DFT results

Crystal, Symmetry, Functional, Remark, Result
Mg2GeSiN4, P21, PET-OMAD-S (machine-learned potential), -, unit cell volume 179.4 Å³; number of formula units Z 2; volume per atom 11.21 Å³
Pd3InBiSe2, R-3m, r2SCAN meta-GGA, -, unit cell volume (hexagonal axes) 432.6 Å³; number of formula units Z 3
Se2F, C2/m, DFT-LDA, -, unit cell volume 213.8 Å³; number of formula units Z 4
orthorhombic PtSbAs, Pbca, r²SCAN+rVV10, -, unit cell volume (24 atoms) 495.1 Å³; volume per atom 20.63 Å³
rhombohedral intermetallic Ba2CuAg, R3m, PET-OMat-S (machine-learned potential), -, unit cell volume (hexagonal axes) 486.8 Å³; number of atoms in the cell 12; volume per atom 40.57 Å³
tetragonal calcium aluminum selenide CaAl2Se4, I-4, GGA-PBEsol, -, unit cell volume 354.1 Å³; number of atoms in the cell 14
hexagonal niobium manganese gallium carbide NbMnGaC, P-6m2, r2SCAN meta-GGA, doubtful, unit cell volume (8 atoms) 106.2 Å³
tetragonal BiAsO4, I-4, GGA-PBEsol, -, unit cell volume 284.1 Å³; number of atoms in the cell 12
rhombohedral intermetallic Zn5Sn, R32, GGA-PBE, -, unit cell volume (hexagonal axes) 336.6 Å³; number of formula units Z 3
tetragonal intermetallic YPt5Al2, I4/mmm, r2SCAN meta-GGA, -, unit cell volume (Z = 2) 252.6 Å³; volume per atom 15.79 Å³
Mg3Cd3Sb4, P-42m, PET-OMat-S (machine-learned potential), -, unit cell volume 311.6 Å³; number of formula units Z 1
monoclinic copper vanadium oxide Cu4VO4, C2/m, r²SCAN+U, -, unit cell volume (36 atoms) 397.8 Å³; volume per atom 11.05 Å³
monoclinic intermetallic Y2CuGa, P21/m, r2SCAN meta-GGA, -, unit cell volume (8 atoms) 182.5 Å³; volume per atom 22.81 Å³
rhombohedral indium gallium antimonide InGa3Sb4, R3m, GGA-PBE, -, unit cell volume (hexagonal axes) 759.9 Å³; number of formula units Z 3
trigonal barium zirconium tin oxide Ba3Zr2SnO9, P-3m1, rigid-ion Morse (force field), -, unit cell volume 217.9 Å³; number of formula units Z 1
orthorhombic calcium yttrium copper oxide CaYCuO3, Pbcm, r2SCAN meta-GGA, -, unit cell volume (48 atoms) 715.7 Å³